compound & symmetry & method & bare plasma frequency ω_pl [eV] & r.m.s. Fermi speed [×10⁵ m/s] & ρ_0λ product [×10⁻¹⁶ Ω m²] & minimum plasma frequency [eV] & maximum Drude plasma frequency [eV] & resistivity × MFP along the best axis [×10⁻¹⁶ Ω m²] \\
\hline
HfNbSnC & P63mc & r2SCAN & 5.00 & 5.20 & 12.8 & 3.03 & 5.74 & 9.78 \\
Ba2Ag6Ga3 & P-62m, hexagonal & r2SCAN & 3.70 & 4.40 & 19.3 & 3.69 & 3.71 & 18.5 \\
Mg8Zn & I4/mmm & r2SCAN & 7.71 & 10.9 & 9.38 & 7.58 & 7.94 & 8.92 \\
BiMgRh2O6 & R3 & r2SCAN & 1.27 & 1.21 & 40.8 & 1.19 & 1.31 & 38.8 \\
MgZrAl & P-62m, hexagonal & r2SCAN & 2.47 & 2.66 & 27.2 & 1.22 & 3.92 & 11.5 \\
YSc2AgO & P4/mmm, tetragonal & r2SCAN & 2.47 & 2.19 & 19.7 & 2.20 & 2.94 & 14.9 \\
ordered Zr2CoAs0.5P0.5 & Pm, monoclinic & r2SCAN & 2.12 & 2.12 & 24.8 & 1.87 & 2.24 & 22.1 \\
LiPb2MnO6 & R3 & r2SCAN & 1.29 & 2.76 & 85.4 & 1.15 & 1.53 & 60.3 \\